{"compound": "AgHfO(PO4)", "space_group": "C2/c", "system": "at 300 K", "method": "r²SCAN", "a-axis phonon thermal conductivity κph [W/m·K]": 1.4, "κL,c [W/m·K]": 2.0}